beta-Hf; DFT (PBE); unit-cell volume 44.56 Å³; number of atoms in the cell 2; volume per atom 22.28 Å³
Cu3In5Sn3Sb in Amm2; DFT (PBEsol); unit-cell volume (Z = 2) 558.7 Å³
tetragonal Au8ZnAg7F32 in I422; PBE0; unit-cell volume (Z = 2) 1462 Å³; volume per atom 15.23 Å³
TiO2 in Pnma; DFT (r2SCAN); unit-cell volume (12 atoms) 196.6 Å³
Cs2FeAuCl6 in I4/mmm; r2SCAN+U+rVV10; unit-cell volume 541.2 Å³; number of atoms in the cell 20
tetragonal AuSr2LiO4 in P4/mmm; hybrid DFT (HSE06); unit-cell volume (Z = 1) 111.6 Å³
cubic perovskite CdCsCl3; DFT (r2SCAN); unit-cell volume 145.5 Å³; number of atoms in the cell 5
monoclinic GaMgF5 in C2/c; DFT (r2SCAN); unit-cell volume (Z = 4) 330.4 Å³; volume per atom 11.80 Å³
LiAlSe2 in I-42d; optB88-vdW; unit-cell volume 373.7 Å³; number of formula units Z 4
monoclinic Ti2Si3C5 in Cm; DFT (PBEsol); unit-cell volume (20 atoms) 226.7 Å³
orthorhombic TaTiN3 in Ibca; r2SCANh; unit-cell volume (Z = 16) 880.0 Å³; volume per atom 11.00 Å³
hexagonal Zr3Mg3Sc in P6_3/m; DFT (r2SCAN); unit-cell volume 319.3 Å³; number of formula units Z 2
monoclinic Zn3CuPd6 in P2_1/m; DFT (r2SCAN); unit-cell volume 280.6 Å³; number of atoms in the cell 20
rhombohedral PtLiF6 in R-3; DFT (r2SCAN); unit-cell volume (hexagonal axes, 24 atoms) 288.0 Å³
orthorhombic AlCdAsO in Pca2_1; DFT (LDA); unit-cell volume 292.6 Å³; number of formula units Z 4
trigonal CuS in P-3m1; DFT (r2SCAN); unit-cell volume 270.9 Å³; number of atoms in the cell 16